Simulation summary

When SrBr2 (strontium dibromide) in P4_2/mnm, No. 136 is calculated with optPBE-vdW, the volume of the unit cell (Z = 2) is 239.1 Å³. When Na2InGaSe4 in I-4 is calculated with AM05, the volume of the unit cell is 460.7 Å³ and the number of atoms in the cell is 16. When Ni3Pd2Pt2IrSi4 in Pm, No. 6 is calculated with SevenNet-0 (machine-learned potential), the volume of the unit cell (Z = 1) is 160.3 Å³. We ran DFT-r2SCAN on Ni4Co4Fe in P-3m1, No. 164 and found that its volume of the unit cell (9 atoms) is 96.84 Å³ and its volume per atom is 10.76 Å³. When LiCoPO4 (lithium cobalt(II) phosphate) in I-4, No. 82 is calculated with DFT-PBEsol, the volume of the unit cell (Z = 2) is 165.2 Å³. When B7N4P3 in I-4m2, No. 119 is calculated with GFN1-xTB (tight binding), the volume of the unit cell is 231.8 Å³ and the number of atoms in the cell is 28. When InTl2Rb3I6 in C2/m, No. 12 is calculated with r2SCAN+rVV10, the volume of the unit cell is 1086 Å³ and the number of atoms in the cell is 24. We ran r2SCAN+rVV10 on As2S3 (arsenious sulfide) in R-3m, No. 166 and found that its volume of the unit cell (hexagonal axes, 15 atoms) is 305.4 Å³ and its volume per atom is 20.36 Å³. We ran r2SCAN+rVV10 on Mo3Zn2O8 in P6_3mc, No. 186 and found that its volume of the unit cell (Z = 2) is 282.9 Å³ and its volume per atom is 10.88 Å³. We ran r2SCAN+U on FeNiAs4O8 in P-4b2, No. 117 and found that its volume of the unit cell (28 atoms) is 396.8 Å³. We ran r2SCAN+rVV10 on Ge5O6F8 in C2/m, No. 12 and found that its volume of the unit cell is 387.6 Å³ and its number of formula units Z is 2. When Fe2SrO4 in P2_1/m, No. 11 is calculated with r2SCAN+U, the volume of the unit cell is 183.7 Å³ and the number of atoms in the cell is 14.